compound; symmetry; functional; ρ_ph(300 K) along the best-conducting direction (r2SCAN) [uOhm cm]; r2SCAN electrical resistivity anisotropy ratio (max/min); phonon contribution to the resistivity at 77 K (Ziman formula, r2SCAN meta-GGA) [uOhm cm]; temperature coefficient of the phonon-limited resistivity at 300 K in r2SCAN [% per K]; Drude mean free time of electrons at 300 K from the r2SCAN functional [fs]; Drude plasma frequency calculated with r2SCAN [eV]
Ta2ZnC; P63/mmc; DFT (r2SCAN); 32.40; 1.32; 6.43; 0.378; 16.3; 2.79